At the r²SCAN level, Ce6Pa4O19 (Cm) shows a cerium 5d occupation number per atom of 1.2, a band center ε_5d − EF of occupied Ce states of -5.49 eV, a cerium 4f occupation number per atom of 1.2, a band center ε_4f − EF of occupied Ce states of -0.95 eV, a protactinium 6d occupation number per atom of 1.5 and a band center ε_6d − EF of occupied Pa states of -6.45 eV.
At the r2SCAN, from the Fermi surface level, Sn₃RhTc₂Pa₃ (P6̄) shows a mean plasma frequency of 2.00 eV.